Calculated properties

Calculations on alpha-CoV<sub>2</sub>O<sub>6</sub> [No. 12] (at T = 300 K) with r2SCAN+U yield a median speed (heat carriers along the worst direction) of 1.9 km/s and a median lifetime (heat carriers along the worst direction) of 1.9 ps. With r2SCAN+rVV10, we obtain for Cs<sub>2</sub>CoS<sub>2</sub> [No. 72] (at T = 300 K) a median speed (heat carriers along the best direction) of 1.5 km/s and a median lifetime (heat carriers along the best direction) of 5.9 ps. Calculations on RbDyO2 [R-3m] (at 300 K) with r²SCAN yield a median speed (heat carriers along the best direction) of 1.9 km/s and a median lifetime (heat carriers along the best direction) of 8.1 ps. With r²SCAN, we obtain for PKU-5 (Al4B6O15) (at 300 K) a median speed (heat carriers along the best direction) of 4.1 km/s and a median lifetime (heat carriers along the best direction) of 12 ps. Calculations on NiMnFeS<sub>3</sub> [No. 11] (at T = 300 K) with r2SCAN+rVV10 yield a median speed (heat carriers along the worst direction) of 1.5 km/s and a median lifetime (heat carriers along the worst direction) of 39 ps. Calculations on SrB<sub>2</sub>C<sub>2</sub> [No. 140] (at T = 300 K) with r²SCAN yield a median speed (heat carriers along the best direction) of 6.5 km/s and a median lifetime (heat carriers along the best direction) of 3.9 ps. With r²SCAN, we obtain for LiAg<sub>3</sub>Ru<sub>2</sub>O<sub>6</sub> [No. 12] (at T = 600 K) a median speed (heat carriers along the best direction) of 3.4 km/s and a median lifetime (heat carriers along the best direction) of 10 ps. Calculations on RbDyZnTe<sub>3</sub> [No. 63] (at T = 300 K) with r2SCAN+rVV10 yield a median speed (heat carriers along the best direction) of 1.3 km/s and a median lifetime (heat carriers along the best direction) of 11 ps.